rhombohedral scandium silver vanadium telluride (Sc3Ag3VTe8) (R-3m, rhombohedral) by HSE => volume of the conventional unit cell (hexagonal axes, Z = 3) 1251 Å³, volume per atom 27.79 Å³
cubic Mg2Ge by DFT-LDA => volume of the conventional unit cell (12 atoms) 255.6 Å³